Calculations on La11Mg9Ag4 (Cmmm) with r2SCAN meta-GGA yield a magnetisation of 0.009 T and a spin polarisation at Fermi level of 1 %.

Calculations on monoclinic Co13Ga9 intermetallic (C2/m) with r2SCAN meta-GGA yield a magnetisation of 0.66 T and a spin polarisation at Fermi level of -29 %.